DFT results

1. CoGe2F6 in #15: r2SCAN+U opposite-spin valence band edge below the VBM 0.02 eV, width of the fully spin-polarized energy window above the CBM 0.73 eV
2. C12H32CuLi2O18 in #1: r2SCAN+rVV10 opposite-spin valence band edge below the VBM 0.58 eV, width of the fully spin-polarized energy window above the CBM 2.19 eV
3. Na3Sr2EuBiP2 in #38: r2SCAN+rVV10 opposite-spin valence band edge below the VBM 0.76 eV, width of the fully spin-polarized energy window above the CBM 0.27 eV
4. Na3IrCl7 in #8: r2SCAN+rVV10 opposite-spin valence band edge below the VBM 0.17 eV, width of the fully spin-polarized energy window above the CBM 2.26 eV
5. CrV16O41 in #25: r2SCAN+U+rVV10 opposite-spin valence band edge below the VBM 1.98 eV, width of the fully spin-polarized energy window above the CBM 0.05 eV
6. KZnNpS3 in #63: r2SCAN+rVV10 opposite-spin valence band edge below the VBM 2.29 eV, width of the fully spin-polarized energy window above the CBM 0.30 eV
7. aragonite-type EuCO3: DFT (r2SCAN) opposite-spin valence band edge below the VBM 4.59 eV, width of the fully spin-polarized energy window above the CBM 0.18 eV
8. BiZnCrO5 in #14: r2SCAN+U opposite-spin valence band edge below the VBM 1.52 eV, width of the fully spin-polarized energy window above the CBM 0.88 eV